With r²SCAN, we obtain for HfRuIrAl (F-43m) a valence-band separation E<sub>v1</sub> − E<sub>v2</sub> of 0.00 eV. Calculations on rhombohedral Hf<sub>3</sub>P<sub>4</sub> (R-3m) with HISS yield a theoretical electronic band gap of 0.00 eV.